orthorhombic Co1 Fe1 Ni1 Pd1 in #47 by DFT-LDA (remark: another spin order may be lower) → total spin moment 5.47 μB per formula unit
rhombohedral F3 Li5 O2 in #160 by r²SCAN → total magnetic moment 0.00 μB per formula unit
orthorhombic O2 Te1 in #26 by r2SCAN+rVV10 → magnetic moment 0.00 μB per formula unit
TiV in Pm-3m by r²SCAN → magnetic moment 0.00 μB/formula unit
trigonal Br2 Cd2 O1 in #164 by r2SCAN+rVV10 → net moment m per formula unit 0.00 μ_B
CaEu2Ga in P4/mmm by r2SCAN+rVV10 → total magnetic moment 0.00 μB per formula unit
VS in C2/m by r2SCAN+rVV10 → total spin moment 0.00 μB per formula unit
orthorhombic Cs1 Hf2 Se6 in #71 by r²SCAN → net magnetic moment 0.00 μB/formula unit